Computed values

r2SCAN predicts that amorphous Zr0.7P0.3O2.15 deposited on 4H-SiC (remark: a learned potential made the glass) has a ρ (insulator) of 4.00 g/cm³ and an electronic contribution to the insulator's dielectric constant of 3.43.

r2SCAN gives amorphous tantalum pentoxide deposited on SiGe (remark: a learned potential made the glass; this method failed its lab check) a ρ (insulator) of 6.855 g/cm³ and an electronic contribution to the insulator's dielectric constant of 3.909.

r2SCAN predicts that amorphous Ba0.6Si0.4O1.4 deposited on 4H-SiC (remark: a learned potential made the glass) has a ρ (insulator) of 4.40 g/cm³ and an electronic contribution to the insulator's dielectric constant of 2.86.

r2SCAN gives amorphous Sr2Ta2O7 on 4H-SiC (remark: a learned potential made the glass) a ρ (insulator) of 5.97 g/cm³ and an electronic contribution to the insulator's dielectric constant of 3.29.

r2SCAN predicts that amorphous Hf0.7Mg0.3O1.7 deposited on 4H-SiC (remark: a learned potential made the glass) has a ρ (insulator) of 8.001 g/cm³ and an electronic contribution to the insulator's dielectric constant of 3.912.

r2SCAN predicts that amorphous Si2Ta2O9 deposited on gallium nitride (remark: a learned potential made the glass) has a ρ (insulator) of 4.570 g/cm³ and an electronic contribution to the insulator's dielectric constant of 2.940.